DFT results

According to r²SCAN+rVV10, the (001) Ba2Sr2Bi2O surface (I4/mmm) has a ΔE_ads(H2O) with the XC functional of this run of -0.74 eV.